Computed values

Within HSE06 with spin–orbit coupling, the GaSb/Al0.375Ga0.625As0.0625Sb0.9375 heterojunction, strained to GaSb (001) is found to have a conduction band offset E_c(Al0.375Ga0.625As0.0625Sb0.9375) − E_c(GaSb) of 0.223 eV, a valence band offset E_v(GaSb) − E_v(Al0.375Ga0.625As0.0625Sb0.9375) of 0.198 eV, a calculated energy gap of GaSb of 0.589 eV and a calculated energy gap of Al0.375Ga0.625As0.0625Sb0.9375 of 1.010 eV.
the In0.5Al0.5As0.875Sb0.125/AlSb heterojunction, strained to GaSb (001) was studied in HSE06 with spin–orbit coupling, where its conduction band offset E_c(AlSb) − E_c(In0.5Al0.5As0.875Sb0.125) equals 0.803 eV, its valence band offset E_v(In0.5Al0.5As0.875Sb0.125) − E_v(AlSb) equals -0.216 eV, its calculated energy gap of In0.5Al0.5As0.875Sb0.125 equals 0.869 eV and its calculated energy gap of AlSb equals 1.456 eV.